Within r2SCAN, CaAl2P2 [#194] is found to have a field gradient Vzz (Ca) of -0.043 ×10²¹ V/m², a field gradient's asymmetry (Ca) of 0.00, a quadrupole coupling size (Ca) of 0.043 MHz, a highest NQR line (Ca) of 0.009 MHz, a field gradient Vzz (Al) of -2.76 ×10²¹ V/m² and a field gradient's asymmetry (Al) of 0.00.

Within r²SCAN+U+rVV10, VNICl3 [#2] is found to have an energy above hull of 368 meV/atom, a density of 3.20 g/cm³ and a formation energy with spin-orbit coupling of -0.631 eV/atom.

Within r²SCAN+rVV10, Cs2AgU2S6 [#12] is found to have a calculated band gap of 0.1 eV.

Within r2SCAN, Ti3BO [#63] is found to have a states at the Fermi level per eV per atom of its element (Ti 3d) of 0.90, a states at the Fermi level per eV per atom of its element (B 2p) of 0.15 and a states at the Fermi level per eV per atom of its element (O 2p) of 0.047.